First-principles data

[DFT-r2SCAN] Mg2Ga3Al3 in Pmmm: spectral width of the hyperbolic regime = 0.00 eV, mean ε2 over 800–2500 nm (interband only, no Drude term) = 56
[DFT-PBEsol] Ti2VGe6 in C222: lowest zone-centre optic mode frequency (negative when imaginary) = 99.85 cm⁻¹, electron-phonon coupling parameter = 0.261, electron MFP at room temperature = 9.417 nm
[HSE06 with spin–orbit coupling] LiTaO3 in Pnma, holes: thermopower at room temperature for a doping level of 1e+18 cm⁻³ = 701 uV/K, thermopower at room temperature for a doping level of 1e+19 cm⁻³ = 503 uV/K, thermopower at room temperature for a doping level of 1e+20 cm⁻³ = 310 uV/K, thermopower at room temperature for a doping level of 1e+21 cm⁻³ = 146 uV/K
[r2SCAN+rVV10 with HSE06 band edges] SiS2-type BeI2, I vacancy (V_I): unpaired-spin count for q = +1 = 0.00, unpaired-spin count for q = 0 = 1, unpaired-spin count for q = -1 = 0.00
[r2SCAN+rVV10] I-42d ZnSnAs2(100) on F-43m GaAs(100), fit 2: work of separation = 1.95 J/m^2, minimum film–substrate interatomic distance = 2.41 Å, interface dipole barrier = -0.40 eV
[DFT-r2SCAN] SrLa2Fe6Si6 in I4/mmm: magnetic moment per atom = 0.0 μB per atom
[DFT-r2SCAN] half-Heusler GdPtSb(111), terminated by Sb over Pt and, on the other side, terminated by Gd over Pt: average surface energy = 1.44 J/m^2, tensile surface stress averaged over both faces and all in-plane directions = 1.0 N/m
[DFT-r2SCAN] Ga8Ge in Fmmm: Ge 4p electron count per atom (filled states) = 2.5, EF-referenced center of mass of the occupied Ge 4p partial DOS = -3.49 eV
[r2SCAN+rVV10] MgBe2Te3 in Cc, at T = 600 K: a-axis lattice thermal conductivity = 7.0 W/(m K), κL,b = 6.5 W/(m K), c-axis phonon thermal conductivity kph = 6.9 W/(m K)
[DFT-r2SCAN] Y5Pt2Ag in I4/mcm: DOS at the Fermi level (SOC included) = 0.87 per eV per atom
[DFT-r2SCAN] TiP in P63/mmc: abs. cross section per particle volume (small sphere in water, 400–700 nm) = 15 μm²/μm³, abs. cross section per particle volume (small sphere in water, 700–1350 nm) = 4.7 μm²/μm³
[DFT-PBEsol] LaAgCu4 in F-43m: room-temperature resistivity = 23 μΩ·cm